Simulation summary

Q: What does r2SCAN with the coupling to phonons give for rock-salt thulium phosphide?
A: The electronic heat capacity coefficient calculated with r2SCAN, after any correction for spin-orbit interaction is 0.40 mJ/(mol K²).